Q: What does r²SCAN give for In5ZnZr6 [Cmmm]?
A: The electronic density of states at the Fermi level N(E_F) is 0.66 per eV per atom.

Task: estimate the r²SCAN+rVV10 result for Y3CaSr3Te8 [R-3m].
Answer: electronic density of states at the Fermi level N(E_F) 0.23 per eV per atom